When Y2HfSe5 in Pnma is calculated with r2SCAN meta-GGA, the unit-cell volume (32 atoms) is 745.6 Å³.

When Ba4GaFeSe2 in Pm is calculated with SevenNet-l3i5 (machine-learned potential) (remark: doubtful: it relaxed to a cell whose proportions differ from the given one's by over 8%), the unit-cell volume (Z = 1) is 328.3 Å³ and the volume per atom is 41.03 Å³.

When Ca3RhBi3 in P-6m2 is calculated with r2SCAN meta-GGA, the unit-cell volume (7 atoms) is 205.6 Å³.

When HfVCSi in R3m is calculated with DFT (PBEsol), the unit-cell volume (hexagonal axes, 12 atoms) is 159.2 Å³.

When K4SnSiO6 in P21/m is calculated with r2SCAN meta-GGA (remark: doubtful), the unit-cell volume (24 atoms) is 379.2 Å³.

We ran DFT (PBEsol) on MnCu2 in P21/m and found that its unit-cell volume (6 atoms) is 70.62 Å³.

When Tl2In2GaPb5 in P4/mmm is calculated with DFT (PBEsol), the unit-cell volume (Z = 1) is 276.9 Å³.

When Th2N2Te in I4/mmm is calculated with r2SCAN meta-GGA, the unit-cell volume (10 atoms) is 221.9 Å³.

When TiSnF6 in Cc is calculated with r2SCAN meta-GGA, the unit-cell volume (Z = 4) is 472.0 Å³.

We ran r2SCAN meta-GGA on Nb2CuAl3 in R-3m and found that its unit-cell volume (hexagonal axes) is 271.3 Å³, its number of formula units Z is 3 and its volume per atom is 15.07 Å³.

We ran PET-OMAD-S (machine-learned potential) on Cd3MgTe2Se2 in Pm and found that its unit-cell volume is 246.2 Å³, its number of atoms in the cell is 8 and its volume per atom is 30.78 Å³.

When Gd2Pt12B5 in P1 is calculated with r2SCAN meta-GGA, the unit-cell volume (Z = 1) is 279.3 Å³.

When Ba2SeS in R-3m is calculated with r2SCAN+rVV10, the unit-cell volume (hexagonal axes) is 411.8 Å³ and the number of formula units Z is 3.

We ran HISS+SOC on SnSi3CGe3 in Pmm2 and found that its unit-cell volume (Z = 1) is 154.7 Å³ and its volume per atom is 19.34 Å³.

We ran DFT (PBE) on BaSnHf2O6 in P4/mmm and found that its unit-cell volume is 144.6 Å³ and its number of atoms in the cell is 10.

When InGaAsP in I212121 is calculated with PET-OMAD-S (machine-learned potential), the unit-cell volume is 382.7 Å³ and the number of formula units Z is 4.

When BaSrZr2O6 in Cmcm is calculated with DFT (PBE), the unit-cell volume is 586.8 Å³ and the number of atoms in the cell is 40.

When LaCo2Ga2 in I4/mmm is calculated with DFT (PBEsol), the unit-cell volume (Z = 2) is 167.1 Å³.

We ran PET-OMat-S+D3(BJ) (machine-learned potential) on BiS2 in P21 and found that its unit-cell volume (Z = 4) is 276.8 Å³.

We ran DFT (PBEsol) on GeSi2 in P3m1 and found that its unit-cell volume (6 atoms) is 125.0 Å³.

We ran vdW-DF-cx on RbSnInBr4Cl2 in C2 and found that its unit-cell volume (Z = 2) is 650.1 Å³.

We ran r2SCAN+rVV10 on Zn15PtTe16 in I-42m and found that its unit-cell volume is 1787 Å³, its number of formula units Z is 2 and its volume per atom is 27.92 Å³.

When Y2PdTe in R3m is calculated with DFT (PBEsol), the unit-cell volume (hexagonal axes, Z = 3) is 315.8 Å³ and the volume per atom is 26.32 Å³.

We ran r2SCAN+U on Sn2VF6 in C2/c and found that its unit-cell volume is 555.5 Å³ and its number of formula units Z is 4.